{"compound": "Ba2LaF8", "space_group": "I4/mmm, No. 139", "method": "r2SCAN", "F 2p orbital occupancy per atom": 5.6, "F 2p-band center vs. EF (occupied states) [eV]": -1.68}
{"compound": "La3SnO", "space_group": "Pm-3m, No. 221", "system": "-0.8% biaxial strain in the (001) plane", "method": "r2SCAN", "cell volume per atom [Å3/atom]": 26}
{"compound": "Sr2PtI", "space_group": "P21/m, No. 11", "method": "PET-OMat-S (machine-learned potential)", "remark": "without LO-TO splitting", "ω_max(Γ) [cm⁻¹]": 144}
{"compound": "NiPt2 (103) surface", "space_group": "I4/mmm, No. 139", "system": "top layer NiPt2, then NiPt2", "method": "r2SCAN", "E_vac − EF [eV]": 5.2}
{"compound": "orthorhombic RuTe2", "system": "temperature: 300", "method": "derived from AMSET without the carriers' screening of phonons (r2SCAN's bands fitted to HSE06's, with spin-orbit coupling), and from the phonons' Boltzmann equation (r2SCAN)", "peak n-type ZT at 600 K with the lattice thermal conductivity scaled from 300 K": 0.25}
{"compound": "Y6NiBr10", "space_group": "P-1, No. 2", "method": "HSE06+SOC", "thermopower of the undoped material at 600 K assuming DOS-proportional scattering [μV/K]": -482, "thermopower of the undoped material at 900 K assuming DOS-proportional scattering [μV/K]": -369}
{"compound": "film of Pd2Si on ZnTe(110)", "method": "r2SCAN with HSE06 band edges", "remark": "this method failed a lab check: a barrier's change between two contacts on one III–V crystal; this method failed a lab check: a barrier's change between two nitrides or other such compounds on Si or Ge", "n-type barrier height [eV]": 1.17, "p-type barrier height [eV]": 0.79}
{"compound": "CoMn3O4", "space_group": "Amm2, No. 38", "method": "r2SCAN+U", "largest local moment [μ_B]": 3.98, "magnetic polarization J [T]": 0.00, "magnetic energy difference ΔE = E_other − EFM (lowest-energy other order) [meV per magnetic atom]": -114}
{"compound": "ScAgGa4", "space_group": "Immm", "method": "r2SCAN", "σ_abs/V for a small spherical nanoparticle in water at λ = 400–700 nm [μm²/μm³]": 10, "σ_abs/V for a small spherical nanoparticle in water at λ = 700–1350 nm [μm²/μm³]": 3.7}
{"compound": "PdAuSe4", "space_group": "C2/m, No. 12", "method": "r2SCAN", "⟨q_Bader⟩(Pd) [e]": 0.29, "⟨q_Bader⟩(Au) [e]": 0.11, "⟨q_Bader⟩(Se) [e]": -0.10}
{"compound": "La15Ge9O", "space_group": "P63mc", "method": "r2SCAN", "cell volume per atom [Å3/atom]": 29}
{"compound": "CaZnV2O6", "space_group": "P-1", "method": "r2SCAN+U", "electron m* at 2° relative to the a axis [m0]": 2.5, "me* (16° from [001]) [m0]": 14, "me* at 7° from the (010) plane normal [m0]": 20}